Simulation summary

Gd2Zr2O7 (gadolinium zirconate) (C2/m)
functional: r²SCAN
electron band mass: 0.60 mₑ

TbAgTe2 (P-42_1m)
functional: r2SCAN+rVV10
electron band mass: 0.49 mₑ